Simulation summary

We ran DFT-r2SCAN on Ni$_{2}$Nb$_{4}$C (space group Fd-3m) and found that its heat capacity at 50 K and constant volume is 32.2 J/(mol K), its heat capacity at 100 K and constant volume is 89.6 J/(mol K), its heat capacity at 200 K and constant volume is 135.1 J/(mol K), its heat capacity at 298 K and constant volume is 152.6 J/(mol K), its heat capacity at 600 K and constant volume is 168.0 J/(mol K) and its heat capacity at 1000 K and constant volume is 172.2 J/(mol K). We ran DFT-r2SCAN on Zr$_{3}$MgN (space group Pm-3m) and found that its heat capacity at 50 K and constant volume is 25.0 J/(mol K), its heat capacity at 100 K and constant volume is 62.5 J/(mol K), its heat capacity at 200 K and constant volume is 96.5 J/(mol K), its heat capacity at 298 K and constant volume is 109.5 J/(mol K), its heat capacity at 600 K and constant volume is 120.5 J/(mol K) and its heat capacity at 1000 K and constant volume is 123.0 J/(mol K).